crystal	symmetry	method	result
USnCl6	P-31c	r2SCAN+U shifted to the HSE06 gap	refractive index at long wavelengths 1.93; electronic permittivity 3.73; refractive index at 589 nm 2.00; birefringence at long wavelengths 0.020; birefringence at 589 nm 0.023; Abbe number 14
MnAuF6	C2/c	r2SCAN+U shifted to the HSE06 gap	refractive index at long wavelengths 1.96; electronic permittivity 3.84; refractive index at 589 nm 2.19; birefringence at long wavelengths 0.437; birefringence at 589 nm 0.824; onset of direct absorption at 1 per μm 2.69 eV
Na2MnFeO4	P2/m	r2SCAN+U shifted to the HSE06 gap	refractive index at long wavelengths 2.04; electronic permittivity 4.18; refractive index at 589 nm 2.17; birefringence at long wavelengths 0.389; birefringence at 589 nm 0.567; onset of direct absorption at 1 per μm 2.64 eV
NaInPaCl6	P-31c	r2SCAN+rVV10 shifted to the HSE06 gap	refractive index at long wavelengths 1.73; electronic permittivity 2.99; refractive index at 589 nm 1.76; birefringence at long wavelengths 0.004; birefringence at 589 nm 0.003; Abbe number 33